Calculated properties

Formula & Symmetry & Case & Functional & WF [eV] \\
\hline
LiHf3Si3 & C2/m & (113) surface & DFT (r2SCAN) & 4.19 \\
(20-1) Ti3Se4 surface & C2/m & Se termination above Se and Ti & DFT (r2SCAN) & 4.39 \\
(101) PuRh2Si2 surface & I4/mmm & Pu termination above Rh & DFT (r2SCAN) & 2.43 \\
(10-11) Ti2InN MAX phase surface & - & a half-occupied layer of N termination above In & DFT (r2SCAN) & 4.02 \\
(100) Ni3GeS4 surface & C2 & NiGe termination above S & DFT (r2SCAN) & 4.49 \\
(210) CaCu2Al surface & Pna2_1 & - & DFT (PBEsol) & 3.44 \\
SrPt2Al & R-3m & (10-14) surface & DFT (PBEsol) & 3.97 \\
BiHgN & P-1 & (011) surface, ending in Hg (out of BiHg) over N & r2SCAN+rVV10 & 4.35 \\